| Compound | Space group | Case | Method | Remark | Result |
|---|---|---|---|---|---|
| CsTmCoS₃ | Cmcm | calculated at 300 K | r2SCAN+rVV10 | - | frequency below which heat is carried (50%) 53 cm-1; frequency below which heat is carried (90%) 120 cm-1 |
| Li₃NbO₄ (lithium orthoniobate) | P2/c | lithium-on-niobium antisite defect | hybrid DFT (HSE06) | further charges may be stable | transition level above valence band (-2/-4) 2.98 eV; transition level below conduction band (-2/-4) 2.50 eV |